First-principles data

rhombohedral Na6TeO6 (R-3) by Boltzmann equation in r2SCAN => ratio of coherence conductivity κ_c to total lattice thermal conductivity κ_L at 300 K (BTE with the r2SCAN functional) 9.47 %, ratio of maximum to minimum directional lattice thermal conductivity at 300 K from the Boltzmann transport equation with the r2SCAN functional 1.63, minimum over directions of the lattice thermal conductivity κ_l at 300 K from r2SCAN Boltzmann transport 2.80 W/m·K, average frequency-normalised phonon linewidth at 300 K (Boltzmann transport, r2SCAN) 2.62 %, orientation-averaged phonon thermal conductivity at 300 K from r²SCAN Boltzmann transport calculations 3.98 W/m·K, r2SCAN orientationally averaged lattice thermal conductivity κ_lat for 20 nm grains at 300 K 2.3 W/m·K
orthorhombic Ag3(NO3)2(N3) (Cmc2_1), (100) surface plane, AgN3-terminated, with O beneath, from the bulk band edges by DFT (r2SCAN) => surface electron affinity χ 3.4 eV
tetragonal CaMg3SiN4 (I4_1/a), calcium on the magnesium site, on the 16f position with (x, y, z) = (0.01, 0.38, 0.32) by DD-RSH-CAM => (+/0) charge transition level above the VBM 0.64 eV, donor ionization energy (+/0) 3.72 eV, acceptor ionization energy (0/-) 4.29 eV, (0/-) charge transition level below the CBM 0.07 eV
Cu3NbO4 (P-1) by DFT (r2SCAN) => formation energy from the elements -1.5 eV atom⁻¹
In2GaAlAs3P (Cm), +2% biaxial strain in the (001) plane by DFT (PBEsol) => lowest zone-center optical phonon frequency (negative if imaginary) 51.71 cm-1
orthorhombic TiF3 (Cmmm) by r2SCAN+U => formation energy from the elements -3.7 eV atom⁻¹; vs measured: TiF3 (R-3c): formation enthalpy -343.1 kcal/mol (298 K)
monoclinic TlSrTiBr6 (Cc) by r2SCAN+U+rVV10 shifted to the HSE06 gap => n_∞ 2.02, high-frequency dielectric constant 4.07, real refractive index (589 nm) 2.10, birefringence in the long-wavelength limit 0.053, birefringence (λ = 589 nm) 0.060, direct optical absorption onset E_onset at 1 μm⁻¹ 2.67 eV
zinc-blende CoO (F-43m) by r2SCAN+U => shortest Co–O bond length 1.97 Å
cubic Ba4CrNb3O12 (Im-3m) by hybrid DFT (HSE06) => calculated E_g (one spin channel) 4.03 eV
Sr3As4(110)/FeAs2(101) interface by r2SCAN+rVV10 => ideal work of separation 1.20 J/m^2, shortest nearest-neighbour distance across the interface 2.39 Å, dipole potential step across the interface -2.19 eV
BaAg2SnSe2S2 (C2), (10-1) surface, ending in SeS over Ag, from the bulk band edges by r2SCAN+rVV10 => surface ionization energy 4.7 eV
Mg2RhPt3Si4 (P-4m2) by DFT (r2SCAN) => 400–700 nm absorption cross section per volume of a sphere in water in the small-particle limit 18 μm²/μm³, 700–1350 nm absorption cross section per volume of a sphere in water in the small-particle limit 5.9 μm²/μm³
ScTe (R-3m) by r2SCAN+rVV10 => a-axis plasma frequency 3.12 eV, b-axis plasma energy ħω_p 3.12 eV, plasma energy along the c direction 3.11 eV, plasma frequency maximized over polarization directions 3.12 eV
tetragonal In3AlP4 (I-42m) by r2SCAN+rVV10 => net magnetic moment μ 0.0 Bohr magnetons per atom
monoclinic AlNbO4 by vdW-DF-cx => calculated energy gap 3.5 eV
orthorhombic LiLa4CuO8 (Cmmm) by DFT (r2SCAN) => pressure derivative of the band gap 3.6 meV/GPa, calculated V(dE_g/dV) -0.54 eV, calculated volume deformation potential of the minimum direct band gap -0.65 eV, bulk modulus 150 GPa